Simulation summary

## La3NbO4Se2F2 [Pnma]
DFT-r2SCAN results
effective electron mass in the b direction: 0.81 m_0
electron mass parallel to the a-axis: 15 m_0

## TbAgSe₂ [I4₁md, no. 109]
DFT-r2SCAN results
average Bader charge of Ag: 0.39 e
average Bader charge of Tb: 1.91 e
average Bader charge of Se: -1.15 e

## Y₄N₃ [I4/mmm, no. 139]
DFT-r2SCAN results
bulk elastic modulus: 131 GPa

## V2W [I4/mmm]
DFT (LDA) results
theoretical band-gap energy: 0.00 eV

## CuMg₂GaS₄ [I4̄2m, no. 121], holes
r2SCAN + spin-orbit coupling results
Seebeck coefficient S at T = 300 K and doping concentration 1e+18 cm⁻³: 738 μV/K
Seebeck coefficient S at T = 300 K and doping concentration 1e+19 cm⁻³: 541 μV/K
Seebeck coefficient S at T = 300 K and doping concentration 1e+20 cm⁻³: 349 μV/K
Seebeck coefficient S at T = 300 K and doping concentration 1e+21 cm⁻³: 181 μV/K

## Hf₂Zn₃ [Cmcm, no. 63], (130) slab
DFT-r2SCAN results
E_surf: 1.88 J m-2

## BaSrPH [P6₃mc, no. 186]
PET-OMat-S+D3(BJ) (machine-learned potential) results
G_VRH: 15.64 GPa
polycrystalline Young's modulus (Hill): 40.46 GPa
C11: 55.27 GPa
C12: 29.45 GPa
C13: 21.47 GPa
C33: 43.64 GPa

## PbIn₂CrF₈ [P1̄, no. 2]
r2SCAN+U results
E above hull: 78 meV per atom
mass per unit volume: 5.73 g/cm^3
E_form (SOC): -2.502 eV per atom